## tetragonal BaAl2TiO6 (P4/mmm, #123)
DFT (PBEsol) results
volume of the conventional unit cell (Z = 1): 102.1 Å³

## rhombohedral MgCd2Zn2Te5 (R3m, #160)
MACE-MPA-0 (machine-learned potential) results
volume of the conventional unit cell (hexagonal axes): 1006 Å³
number of formula units Z: 3

## trigonal Co2PCl (P3m1, #156)
PET-OMat-S (machine-learned potential) results
volume of the conventional unit cell: 60.09 Å³
number of atoms in the cell: 4

## rhombohedral HgZnSe2 (R3m, #160)
r2SCAN meta-GGA results
volume of the conventional unit cell (hexagonal axes): 312.2 Å³
number of formula units Z: 3